DFT results

formula  symmetry  method  result
Cr1 Mo1 N6 Ta2 W2  C2/m, monoclinic  DFT-PBEsol  unit-cell volume (Z = 2) 236.5 Å³; volume per atom 9.854 Å³
Rb2BaZn2S4  P1  PET-MAD-S 1.6 (machine-learned potential)  unit-cell volume (Z = 2) 523.8 Å³
ordered Sr0.5Ca2.5Zn2  P4/mmm, tetragonal  DFT-PBEsol  unit-cell volume 275.7 Å³; number of atoms in the cell 10
CuAg3O2  C2/m  PET-OMat-S (machine-learned potential)  unit-cell volume 184.8 Å³; number of atoms in the cell 12; volume per atom 15.40 Å³
Rh-Pt compound RhPt  P4/mmm, tetragonal  DFT-r2SCAN  unit-cell volume 29.00 Å³; number of atoms in the cell 2
EuNi2As2 (europium nickel arsenide)  I4/mmm, tetragonal  DFT-r2SCAN  unit-cell volume (10 atoms) 168.5 Å³; volume per atom 16.85 Å³
B2 NbRu  -  DFT-r2SCAN  unit-cell volume 31.66 Å³; number of atoms in the cell 2
La3SmCr4O12 (lanthanum samarium chromium oxide)  Pm, monoclinic  r2SCAN+U  unit-cell volume (Z = 1) 233.8 Å³
ZrNbAs (zirconium niobium arsenide)  Pnma, orthorhombic  DFT-r2SCAN  unit-cell volume 219.2 Å³; number of formula units Z 4
Ge1 In1 Se3  P-31m, trigonal  r2SCAN+rVV10  unit-cell volume (Z = 2) 256.1 Å³
Bi5CuS8 (bismuth copper sulfide)  C2, monoclinic  r2SCAN+rVV10  unit-cell volume (28 atoms) 677.9 Å³
Ge1 Li1 N1  P63mc, hexagonal  DFT-PBEsol  unit-cell volume 71.55 Å³; number of atoms in the cell 6